Calculations on rhombohedral barium hexafluorostannate (10-10) on top of tetragonal tribarium silicate (001) with r²SCAN+rVV10 with HSE06 band edges yield a valence band offset ΔEv (positive if lower in Ba3SiO5) of -6.04 eV and a conduction band offset ΔEc (positive if lower in Ba3SiO5) of -3.23 eV.
With r²SCAN+rVV10 with HSE06 band edges, we obtain for cubic lithium sulfide (110) on top of orthorhombic gadolinium scandate (001) (remark: 4f levels left out) a valence band offset ΔEv (positive if lower in GdScO3) of 1.21 eV and a conduction band offset ΔEc (positive if lower in GdScO3) of -0.74 eV.
With r²SCAN+rVV10 with HSE06 band edges, we obtain for cubic Li2AgSb(110) on top of cubic silicon(110) a valence band offset ΔEv (positive if lower in Si) of 0.608 eV and a conduction band offset ΔEc (positive if lower in Si) of 0.157 eV.
With r²SCAN+rVV10 with HSE06 band edges, we obtain for ε-GaSe(0001) on top of hexagonal molybdenum diselenide (0001) a valence band offset ΔEv (positive if lower in MoSe2) of -0.0965 eV and a conduction band offset ΔEc (positive if lower in MoSe2) of 0.283 eV.
With r²SCAN+rVV10 with dielectric-dependent hybrid r²SCAN band edges, we obtain for tetragonal InGaP2(001) [zincblende (100)] on top of tetragonal zinc tin arsenide (100), lattice match 4 (remark: not checked against measurements) a valence band offset ΔEv (positive if lower in ZnSnAs2) of -0.52 eV and a conduction band offset ΔEc (positive if lower in ZnSnAs2) of 0.75 eV.
Calculations on tetragonal copper gallium telluride (110) on top of cubic gallium antimonide (110) with r²SCAN+rVV10 with HSE06 band edges yield a valence band offset ΔEv (positive if lower in GaSb) of -0.35 eV.
With r²SCAN+rVV10 with dielectric-dependent hybrid r²SCAN band edges, we obtain for P-4m2 AlInAs2(112) [zincblende (110)] on I-42d CdSnAs2(110), fit 3 (remark: not checked against measurements) a valence band offset ΔEv (positive if lower in CdSnAs2) of -0.35 eV and a conduction band offset ΔEc (positive if lower in CdSnAs2) of 1.05 eV.
Calculations on Fm-3m Li2S(111) on F-43m AlP(111)A, fit 2 with r²SCAN+rVV10 with HSE06 band edges yield a valence band offset ΔEv (positive if lower in AlP) of -1.38 eV and a conduction band offset ΔEc (positive if lower in AlP) of 0.679 eV.
With r²SCAN+rVV10 with HSE06 band edges, we obtain for rhombohedral ScAlCO(11-20) on top of rhombohedral cesium dichloroiodide (10-11) a valence band offset ΔEv (positive if lower in CsICl2) of 2.51 eV and a conduction band offset ΔEc (positive if lower in CsICl2) of 0.48 eV.
Calculations on cubic calcium sulfide (100) on top of rhombohedral RbTmS2(10-11), lattice match 2 with r²SCAN+rVV10 with HSE06 band edges (remark: 4f levels left out) yield a valence band offset ΔEv (positive if lower in RbTmS2) of 0.752 eV and a conduction band offset ΔEc (positive if lower in RbTmS2) of 0.965 eV.
With r²SCAN+rVV10 with HSE06 band edges, we obtain for F-43m BeSe(110) on P4mm BaTiO3(100), fit 2 a valence band offset ΔEv (positive if lower in BaTiO3) of 1.96 eV and a conduction band offset ΔEc (positive if lower in BaTiO3) of 2.01 eV.
Calculations on tetragonal AlGaAs2(100) [zincblende (110)] on top of tetragonal InGaP2(112) [zincblende (110)], lattice match 3 with r²SCAN+rVV10 with HSE06 band edges (remark: not checked against measurements) yield a valence band offset ΔEv (positive if lower in InGaP2) of 0.15 eV and a conduction band offset ΔEc (positive if lower in InGaP2) of 0.11 eV.
With HSE, we obtain for tetragonal cadmium silicon arsenide (110) on top of cubic aluminum arsenide (110) (remark: not checked against measurements) a valence band offset ΔEv (positive if lower in AlAs) of 0.33 eV and a conduction band offset ΔEc (positive if lower in AlAs) of -0.19 eV.
With r²SCAN+rVV10 with HSE06 band edges, we obtain for tetragonal cadmium silicon arsenide (101) on top of tetragonal zinc germanium arsenide (101), lattice match 2 (remark: not checked against measurements) a valence band offset ΔEv (positive if lower in ZnGeAs2) of -0.28 eV and a conduction band offset ΔEc (positive if lower in ZnGeAs2) of 0.15 eV.
With r²SCAN+rVV10 with HSE06 band edges, we obtain for zinc-blende boron nitride (100) on top of tetragonal zinc diphosphide (001) a valence band offset ΔEv (positive if lower in ZnP2) of -2.12 eV and a conduction band offset ΔEc (positive if lower in ZnP2) of 1.55 eV.
With r²SCAN+rVV10 with HSE06 band edges, we obtain for monoclinic Ba2Bi2O5(10-1) on top of cubic lead selenide (111) a valence band offset ΔEv (positive if lower in PbSe) of -2.09 eV and a conduction band offset ΔEc (positive if lower in PbSe) of 0.332 eV.
Calculations on P4mm PbTiO3(100) on Pn-3m Cu2O(110) with r²SCAN+rVV10 with HSE06 band edges yield a valence band offset ΔEv (positive if lower in Cu2O) of -1.27 eV and a conduction band offset ΔEc (positive if lower in Cu2O) of -0.369 eV.
With r²SCAN+rVV10 with HSE06 band edges, we obtain for P-6c2 BaTiSi3O9(0001) on P63/mmc WSe2(0001) a valence band offset ΔEv (positive if lower in WSe2) of -2.85 eV and a conduction band offset ΔEc (positive if lower in WSe2) of 0.798 eV.
Calculations on cubic magnesium stannide (111) on top of trigonal hafnium disulfide (0001) with r²SCAN+rVV10 with HSE06 band edges yield a valence band offset ΔEv (positive if lower in HfS2) of 1.80 eV and a conduction band offset ΔEc (positive if lower in HfS2) of -0.00427 eV.
With r²SCAN+rVV10 with HSE06 band edges, we obtain for orthorhombic antimony selenide (100) on top of kesterite-type Cu2ZnGeTe4(001) a valence band offset ΔEv (positive if lower in Cu2ZnGeTe4) of -1.04 eV and a conduction band offset ΔEc (positive if lower in Cu2ZnGeTe4) of -0.09 eV.
Calculations on cubic antiperovskite Sr3BiN(110) on top of orthorhombic perovskite gadolinium orthogallate (100) with r²SCAN+rVV10 with HSE06 band edges (remark: 4f levels left out) yield a valence band offset ΔEv (positive if lower in GdGaO3) of 4.86 eV and a conduction band offset ΔEc (positive if lower in GdGaO3) of -0.24 eV.
Calculations on cubic strontium titanate (100) on top of cubic germanium(110), lattice match 3 with r²SCAN+rVV10 with HSE06 band edges yield a valence band offset ΔEv (positive if lower in Ge) of -3.25 eV and a conduction band offset ΔEc (positive if lower in Ge) of -0.585 eV.
Calculations on antiferroelectric lead zirconate (100) on top of orthorhombic lanthanum indate (001) with r²SCAN+rVV10 with HSE06 band edges yield a valence band offset ΔEv (positive if lower in LaInO3) of 1.36 eV and a conduction band offset ΔEc (positive if lower in LaInO3) of 0.54 eV.
Calculations on monoclinic PbTi3O7(100) on top of rhombohedral germanium telluride (11-20) with r²SCAN+rVV10 with HSE06 band edges yield a valence band offset ΔEv (positive if lower in GeTe) of -2.69 eV and a conduction band offset ΔEc (positive if lower in GeTe) of -0.107 eV.
With r²SCAN+rVV10 with HSE06 band edges, we obtain for monoclinic barium bismuthate (10-1) on top of monoclinic SrBiO3(10-1) a valence band offset ΔEv (positive if lower in SrBiO3) of 0.199 eV and a conduction band offset ΔEc (positive if lower in SrBiO3) of -0.303 eV.
With r²SCAN+rVV10 with HSE06 band edges, we obtain for tetragonal AlGaAs2(001) [zincblende (100)] on top of tetragonal BaHfN2(001) a valence band offset ΔEv (positive if lower in BaHfN2) of 0.54 eV and a conduction band offset ΔEc (positive if lower in BaHfN2) of 0.15 eV.
With r²SCAN+rVV10 with HSE06 band edges, we obtain for rhombohedral Ba3W2O9(11-23) on top of cubic zinc sulfide (110) a valence band offset ΔEv (positive if lower in ZnS) of -2.14 eV and a conduction band offset ΔEc (positive if lower in ZnS) of -0.62 eV.
With r²SCAN+rVV10 with HSE06 band edges, we obtain for tetragonal cadmium tin phosphide (101) on top of tetragonal zinc germanium arsenide (101), lattice match 3 (remark: not checked against measurements) a valence band offset ΔEv (positive if lower in ZnGeAs2) of -0.45 eV and a conduction band offset ΔEc (positive if lower in ZnGeAs2) of -0.27 eV.
Calculations on B1 lithium hydride (100) on top of kesterite-type CZTS(001), lattice match 2 with r²SCAN+rVV10 with HSE06 band edges yield a valence band offset ΔEv (positive if lower in Cu2ZnSnS4) of -0.769 eV and a conduction band offset ΔEc (positive if lower in Cu2ZnSnS4) of 1.86 eV.
Calculations on tetragonal silver indium sulfide (101) on top of cubic rubidium hydride (110) with r²SCAN+rVV10 with HSE06 band edges yield a valence band offset ΔEv (positive if lower in RbH) of -0.39 eV and a conduction band offset ΔEc (positive if lower in RbH) of -2.84 eV.
Calculations on hexagonal magnesium telluride (10-10) on top of tetragonal barium hydride iodide (001) with r²SCAN+rVV10 with HSE06 band edges yield a valence band offset ΔEv (positive if lower in BaHI) of 0.224 eV and a conduction band offset ΔEc (positive if lower in BaHI) of -0.156 eV.
With r²SCAN+rVV10 with HSE06 band edges, we obtain for P4/nmm SrTiN2(001) on I-43m Li3NbO4(100) a valence band offset ΔEv (positive if lower in Li3NbO4) of 2.79 eV and a conduction band offset ΔEc (positive if lower in Li3NbO4) of -0.773 eV.